Compound & Space group & Method & Result \\
\hline
YOs$_3$P$_2$ & P6/mmm, hexagonal & r²SCAN & crystal density 12.68 g/cm3; energy above the lowest-energy combination of other phases 293 meV per atom; energy of cohesion 6.36 eV/atom; DOS(E$_F$) 0.47 per eV per atom \\
CeThN$_2$BrCl & P4mm, tetragonal & r²SCAN & crystal density 7.09 g/cm3; energy of cohesion 5.88 eV/atom \\
ScIr$_3$B$_2$ & P6/mmm, hexagonal & PBE & crystal density 13.64 g/cm3; energy of cohesion 7.05 eV/atom; DOS(E$_F$) 0.17 per eV per atom \\
Sr$_2$AlUO$_6$ & P2$_1$/c, monoclinic & r²SCAN & crystal density 6.81 g/cm3; energy above the lowest-energy combination of other phases 10 meV per atom; energy of cohesion 6.39 eV/atom \\